Formula  Symmetry  System  Functional  E_strain [meV atom⁻¹]  Uniaxial tensile stress (negative in compression) [GPa]
Cs2KRbCa4Sb4  I4mm, no. 107  ε_[100] = -1%, uniaxial  vdW-DF-cx  0.416  -0.330